Computed values

At the LDA (VWN) level, FeCoSi [#194] shows a total magnetic moment per formula unit of 1.88 μB.
At the HSE03 level, HfTiV2O8 [Pm] (remark: another spin order may be lower) shows a total spin moment of 2.00 μB/formula unit.
At the PBE level, RbGd$_2$AuO$_5$ [#127] shows a total magnetic moment of 0.00 μB per formula unit.
According to r2SCAN+U+rVV10, CsMnSn2Cl8 [P-1] has a total magnetization of 4.00 μB per formula unit.
At the r2SCAN level, Hf3Ni20B6 [Fm-3m] shows a total magnetic moment per formula unit of 0.00 μB.
At the HSE06 level, Tl$_2$LiMnH$_6$ [#164] (remark: another spin order may be lower) shows a magnetic moment of 2.0 μB/formula unit.
According to vdW-DF3-opt2, thorium dicarbide [#139] has a net moment per formula unit of 0.00 μB.
According to PBE0, Sr$_2$Al$_6$O$_{11}$ [#58] has a total magnetization of 0.00 μB per formula unit.